Computed values

| Compound | Space group | System | Functional | Remark | a-axis κph within one 100 nm crystallite [W/(m·K)] | Intragranular κ_lat along the b axis (grain size 100 nm) [W/(m·K)] | Lattice thermal conductivity κL of an individual 100 nm crystallite along the c axis [W/(m·K)] |
|---|---|---|---|---|---|---|---|
| AgP3O9 | C2221 | at 300 K | r2SCAN | - | 1.3 | 1.5 | 1.5 |
| trigonal Cr2S3 | P-31c | absolute temperature 300 K | r2SCAN | - | 8.6 | 8.6 | 5.2 |
| trigonal CaI2 | P-3m1 | absolute temperature 300 K | r²SCAN+rVV10 | - | 2.4 | 2.4 | 0.52 |
| CaCrO4 | I41/a | at 600 K | r2SCAN | - | 2.1 | 2.1 | 1.6 |
| tetragonal CuMnLa2As2O2 | P-4m2 | absolute temperature 300 K | r2SCAN | metallic, and in good metals electrons carry most of the heat; the lattice part leaves out scattering by electrons, so may be too high | 5.6 | 5.6 | 1.3 |
| HgCdS2 | R3m | at 300 K | r²SCAN+rVV10 | - | 1.3 | 1.3 | 0.65 |
| arsenopyrite-type RuSbS | - | absolute temperature 300 K | r2SCAN | - | 9.3 | 8.9 | 9.1 |
| trigonal AlGeTe3 | P-31m | absolute temperature 300 K | r²SCAN+rVV10 | - | 3.3 | 3.3 | 0.51 |
| monoclinic BiLa3O3 | C2/m | absolute temperature 600 K | r2SCAN | - | 0.87 | 1.4 | 0.80 |
| tetragonal GaCd2AgS4 | I-42m | absolute temperature 300 K | r2SCAN | - | 1.4 | 1.4 | 1.3 |
| α-CoV2O6 | C2/m | at 600 K | r²SCAN+U | - | 2.1 | 3.8 | 2.1 |
| rhombohedral BaMn2P2O8 | R-3 | absolute temperature 300 K | r²SCAN+U | - | 2.3 | 2.3 | 1.1 |
| orthorhombic VLiPO4 | Cmcm | absolute temperature 600 K | r²SCAN+U | - | 5.7 | 4.8 | 5.8 |
| monoclinic HgCu2SiSe2S2 | C2 | absolute temperature 300 K | r2SCAN | - | 0.73 | 0.88 | 0.94 |
| rhombohedral GaCuF6 | R-3 | absolute temperature 300 K | r2SCAN | - | 8.1 | 8.1 | 11 |
| RbFe2Se3 | Cmcm | at 600 K | r²SCAN+rVV10 | - | 0.30 | 0.22 | 1.1 |